Calculations on Ca₃SbP in Pmmn with DFT-HSE06 yield a computed electronic band gap of 1.29 eV.

With r2SCAN+rVV10 with HSE06 band edges, we obtain for an antimony-on-indium antisite defect in zinc blende InSb in F4̄3m (remark: further charges may be stable) a (+1/+2) double donor level above the valence band of 0.15 eV and a (+1/+2) double donor level below the conduction band of 0.21 eV.